Computed values

| crystal | space group | case | method | result |
|---|---|---|---|---|
| junction between In0.6875Al0.3125As0.375P0.625 and InP, coherently strained to (001)-oriented InP | - | - | HSE06 with spin–orbit coupling | conduction band lineup (InP measured from In0.6875Al0.3125As0.375P0.625) -0.240 eV; valence band lineup (In0.6875Al0.3125As0.375P0.625 measured from InP) 0.070 eV; theoretical bandgap of In0.6875Al0.3125As0.375P0.625 1.554 eV; theoretical bandgap of InP 1.384 eV |
| BaZnF4 | Cmc2_1 | oxygen on the fluorine site (OF), 4a site at x = 0, y = 0.47, z = 0.36, growth conditions giving the lowest defect formation energy | r2SCAN with HSE06 band edges | ΔH_f (E_F = E_VBM + E_g/2) 1.15 eV |